crystal	space group	case	method	remark	result
SrAl$_{2}$P$_{2}$O$_{8}$F$_{2}$	P2$_{1}$2$_{1}$2$_{1}$	-	r2SCAN	-	compression modulus 116 GPa
ordered Hf$_{0.8}$Ti$_{0.2}$C	I4/m	-	r2SCAN	-	shear elastic modulus 190 GPa; Young's modulus E 453 GPa
CeCrP$_{2}$O$_{8}$	P$\bar{3}$	-	r2SCAN+U	-	energy above the hull (EAH) 31 meV/atom; volumetric mass density 4.47 g/cm^3
AuCuNa$_{4}$P$_{2}$	C2/m	-	r2SCAN	-	energy above the hull (EAH) 0.0 meV/atom; cohesive energy 2.83 eV per atom; volumetric mass density 4.26 g/cm^3; ΔH$_{f}$ (incl. SOC) -0.533 eV per atom
Ba6Tl5	Immm	-	r2SCAN	-	shortest Ba–Tl bond length 3.66 Å
C$_{12}$H$_{6}$N$_{18}$ORb$_{2}$	C2/c	-	r2SCAN+rVV10	-	energy separation between the two highest valence bands 0.00 eV
Li8PuO6	R-3	-	r2SCAN	-	specific heat c$_{v}$ at 298 K 0.704 J/(g K)
VTaHfO$_{6}$	P4$_{2}$nm	-	r2SCAN+U	-	energy above the hull (EAH) 25 meV/atom; volumetric mass density 8.06 g/cm^3; ΔH$_{f}$ (incl. SOC) -3.244 eV per atom
Bi5Rh2O12	C2/m	-	r2SCAN	-	compression modulus 138 GPa
TiFeBiSrO$_{6}$	R3	at a temperature of 300 K	r2SCAN+U	-	median mean free path of heat-carrying phonons 46 nm; median v$_{g}$ (heat carriers) 3.0 km s⁻¹; κ-weighted median phonon relaxation time 9.9 ps
Mg$_{7}$Pt$_{3}$	Im$\bar{3}$m	-	OFR2	doubtful	DOS within ~0.4 eV of E$_{F}$ 0.359 states/eV per atom
Y3NiAl	Pnma	-	r2SCAN	-	abs. cross section per particle volume (small sphere in water, 400–700 nm) 20 μm²/μm³; abs. cross section per particle volume (small sphere in water, 700–1350 nm) 5.4 μm²/μm³